DFT results

Crystal  Space group  System  Functional  Result
monoclinic RbLiUCl5  C2/c, No. 15  -  r2SCAN+U  band centre from the valence band top (filled shells, Cl 3p) -4.03 eV
monoclinic ordered Ga0.125Al0.875N  Cm, No. 8  N monovacancy, 4b (0.15, 0.25, 0.17)  r2SCAN with HSE06 band edges  zero phonon line (hole capture at charge 0) 4.00 eV; relaxation energy (hole capture at charge 0) 0.83 eV; mean phonon energy (hole capture at charge 0) 63 meV; lower bound on the Huang Rhys factor (hole capture at charge 0) 13.1; classical barrier to nonradiative capture (hole capture at charge 0) 3.05 eV; emission peak if radiative (hole capture at charge 0) 3.18 eV
tetragonal Li2HgI4  I-42m, No. 121  at 0.5 GPa  PBEsol+D3(BJ)  lowest optical phonon at the zone centre (negative if imaginary) 33.82 cm⁻¹; mean electronic relative permittivity 5.045; long-wavelength refractive index (mean over directions) 2.246; birefringence (extraordinary less ordinary index) -0.103
Mn2Fe2GaGe  P3m1  -  r2SCAN meta-GGA  calculated band gap 0.0 eV